First-principles data

Formula  Space group  Theory  Remark  Result  experiment
B-niobium(V) oxide  -  DFT (r2SCAN)  -  density 5.22 g/cm^3; E_compound − E_competing phases -75 meV per atom; cohesive energy Ec 6.76 eV atom⁻¹  density = 5.29 g/cm³ (B, X-ray); Nb2O5 (phase not stated): cohesive energy = 6.79 eV per atom
amorphous titanium lead oxide (Ti0.83Pb0.17O1.83)  -  r²SCAN+rVV10  a learned potential made the glass  density 4.90 g/cm^3  -
As5Ga4In2Sb  P3m1  DFT (r2SCAN)  -  density 5.420 g/cm^3; average distance from each atom to its closest neighbor 2.518 angstrom; unit cell dimension a 4.146 angstrom; cell length c 20.68 angstrom; mean In-site bond distance (CN = 4) 2.670 angstrom  -
amorphous lanthanum hafnium oxide (Hf/(La+Hf) = 0.47)  -  r²SCAN+rVV10  a learned potential made the glass  density 7.44 g/cm^3  -
Ni2Ge  P63/mmc  DFT (r2SCAN)  -  density 9.14 g/cm^3; cohesive energy Ec 4.62 eV atom⁻¹; DOS(EF) 0.602 per eV per atom  -
KO2Sc  R-3m  DFT (PBEsol)  -  density 3.59 g/cm^3  density = 3.46 g/cm³ (α-NaFeO2 type, powder)
Se2Sn2W  P63/mmc  rev-vdW-DF2  -  density 7.66 g/cm^3; E_compound − E_competing phases 113 meV per atom; DOS(EF) 0.17 per eV per atom  -
La2O5Sc2  Pnma  DFT (r2SCAN)  -  density 5.61 g/cm^3; E_compound − E_competing phases 70 meV per atom; cohesive energy Ec 6.83 eV atom⁻¹  -
In4O12Sn3  R3  DFT (r2SCAN)  -  density 7.25 g/cm^3; E_compound − E_competing phases 73 meV per atom; cohesive energy Ec 4.60 eV atom⁻¹  In4O12Sn3 (rhombohedral, R-3): density = 7.303 g/cm³ (calculated from X-ray cell)
Ca7ScTa32O88  P312  DFT (r2SCAN)  -  density 7.61 g/cm^3; E_compound − E_competing phases 10 meV per atom; cohesive energy Ec 7.29 eV atom⁻¹; DOS(EF) 0.15 per eV per atom  -
OSTi  P213  DFT (r2SCAN)  -  density 4.02 g/cm^3; E_compound − E_competing phases 99 meV per atom; cohesive energy Ec 5.81 eV atom⁻¹  -
SnS2  Pbcn  DFT (r2SCAN)  -  density 4.508 g/cm^3; average distance from each atom to its closest neighbor 2.528 angstrom; unit cell dimension a 5.850 angstrom; b lattice parameter 7.226 angstrom; cell length c 6.373 angstrom; mean S-site bond distance (CN = 3) 2.572 angstrom  SnS2 (berndtite, P-3m1): density = 4.5 g/cm³ (synthetic)
a-Te-As-Si-Sb-Se (23 at.% As, 16 at.% Si, 12 at.% Sb and 4.9 at.% Se, balance Te)  -  a learned potential  -  density 4.867 g/cm^3; number of atoms per unit volume 30.379 atoms/nm³; mean number of nearest neighbours per atom 2.783  -
MoO(PO4)  P4/n  r²SCAN+U+rVV10  -  density 4.32 g/cm^3  density = 4.06 g/cm³ (single crystal, directly measured density)
amorphous Ge25Se75  -  r²SCAN+rVV10  a learned potential made the glass  density 4.180 g/cm^3; E 14.735 GPa; mean number of nearest neighbours 2.500; average bond length 2.375 angstrom; energy of formation -0.138 eV atom⁻¹  -
FeZn6  Fm-3m  DFT (r2SCAN)  -  density 7.33 g/cm^3; E_compound − E_competing phases 31 meV per atom; cohesive energy Ec 1.91 eV atom⁻¹; DOS(EF) 0.24 per eV per atom  -
elpasolite BiBr6Cs2Na  -  DFT (PBEsol)  -  density 4.419 g/cm^3; average distance from each atom to its closest neighbor 3.069 angstrom; unit cell dimension a 11.37 angstrom; mean Bi-site bond distance (CN = 6) 2.828 angstrom  -
Cu2ZrIn  Fm-3m  r²SCAN+rVV10  -  density 8.60 g/cm^3; E_compound − E_competing phases -31 meV per atom; cohesive energy Ec 4.51 eV atom⁻¹; DOS(EF) 0.31 per eV per atom  -
SbTe4Ti  P3  r²SCAN+rVV10  -  density 6.07 g/cm^3; E_compound − E_competing phases 22 meV per atom; cohesive energy Ec 3.40 eV atom⁻¹; DOS(EF) 0.20 per eV per atom  -
W2MnCoB2  Pmn21  DFT (r2SCAN)  -  density 13.39 g/cm^3; E_compound − E_competing phases 51 meV per atom; cohesive energy Ec 6.39 eV atom⁻¹; DOS(EF) 0.36 per eV per atom  -
GeAs2S2Te2  R3m  r²SCAN+rVV10  -  density 5.325 g/cm^3; average distance from each atom to its closest neighbor 2.677 angstrom; unit cell dimension a 3.861 angstrom; cell length c 39.27 angstrom; mean As-site bond distance (CN = 6) 2.695 angstrom  -
HfLaMnO5  Pbam  r²SCAN+U  -  density 7.01 g/cm^3; E_compound − E_competing phases 71 meV per atom  -
FeC6O2N6H8  C2/m  r²SCAN+rVV10  -  density 1.73 g/cm^3  -
AlFe3MnO24Sc3Y8  Cc  DFT (r2SCAN)  -  density 5.35 g/cm^3; E_compound − E_competing phases 30 meV per atom; cohesive energy Ec 6.66 eV atom⁻¹  -
Ag3Cd  P4/mmm  DFT (r2SCAN)  -  density 10.04 g/cm^3; E_compound − E_competing phases 28 meV per atom; DOS(EF) 0.27 per eV per atom  -
AuSbTe3  R-3m  r²SCAN+rVV10  -  density 8.14 g/cm^3; E_compound − E_competing phases 40 meV per atom; cohesive energy Ec 2.89 eV atom⁻¹; DOS(EF) 0.42 per eV per atom  -
amorphous In66Al34 oxide  -  r²SCAN+rVV10  a learned potential made the glass  density 5.74 g/cm^3  -
Ba2InBi2F  P212121  r²SCAN+rVV10  -  density 6.88 g/cm^3; E_compound − E_competing phases -3 meV per atom; cohesive energy Ec 3.85 eV atom⁻¹  -
GeSSeSn  Pmn21  rev-vdW-DF2  -  density 5.23 g/cm^3; E_compound − E_competing phases 11 meV per atom  -
amorphous Ge16Se70S14  -  r²SCAN+rVV10  a learned potential made the glass  density 3.908 g/cm^3; E 12.647 GPa; mean number of nearest neighbours 2.327; average bond length 2.338 angstrom; energy of formation -0.063 eV atom⁻¹  -
Hf2N2S  Immm  DFT (r2SCAN)  -  density 8.36 g/cm^3; E_compound − E_competing phases 44 meV per atom; cohesive energy Ec 7.00 eV atom⁻¹  -
fcc Y  Fm-3m  DFT (r2SCAN)  -  density 4.45 g/cm^3; cohesive energy Ec 4.03 eV atom⁻¹; DOS(EF) 1.645 per eV per atom  Y (P63/mmc): density = 4.47 g/cm³, cohesive energy = 4.47 eV per atom (heat of atomization)